Computed values

Compound, Symmetry, Theory, Result
cubic strontium scandium uranium oxide Sr2ScUO6, "Fm-3m, no. 225", r2SCAN+U, crystallographic density D_x 6.22 g/cm3
BeH2B2O5, P21, PBE, crystallographic density D_x 2.71 g/cm3; formation energy ΔE_cp relative to the most competing phases 82 meV atom⁻¹; energy of cohesion 5.64 eV/atom
triclinic SnGe4Te5, "P1, no. 1", r2SCAN+rVV10, crystallographic density D_x 6.15 g/cm3; energy of cohesion 3.30 eV/atom
SrZnH, Cmcm, r2SCAN+rVV10, crystallographic density D_x 3.98 g/cm3; energy of cohesion 2.35 eV/atom; total DOS at the Fermi energy 0.323 per eV per atom
trigonal BaCaS2O8, "P321, no. 150", r2SCAN, crystallographic density D_x 3.25 g/cm3; energy of cohesion 5.11 eV/atom
tetragonal lanthanum silver antimonide LaAgSb2, "P4/nmm, no. 129", r2SCAN, crystallographic density D_x 7.56 g/cm3; total DOS at the Fermi energy 0.20 per eV per atom
orthorhombic Ba4N2Se, "Cmcm, no. 63", r2SCAN, crystallographic density D_x 5.43 g/cm3; energy of cohesion 3.94 eV/atom
Ti2WIn, Fm-3m, r2SCAN, crystallographic density D_x 9.58 g/cm3; energy of cohesion 5.05 eV/atom; total DOS at the Fermi energy 0.71 per eV per atom
Hg2AlCrF5, Cmmm, r2SCAN+U, crystallographic density D_x 6.01 g/cm3; formation energy ΔE_cp relative to the most competing phases 62 meV atom⁻¹
BeNb2N4, I-4, r2SCAN, crystallographic density D_x 4.59 g/cm3; formation energy ΔE_cp relative to the most competing phases 295 meV atom⁻¹; energy of cohesion 5.93 eV/atom
BiIrS3, R-3, r2SCAN+rVV10, crystallographic density D_x 7.56 g/cm3; energy of cohesion 4.26 eV/atom
LiFePO5, C2/m, r2SCAN+U, crystallographic density D_x 1.96 g/cm3; formation energy ΔE_cp relative to the most competing phases 277 meV atom⁻¹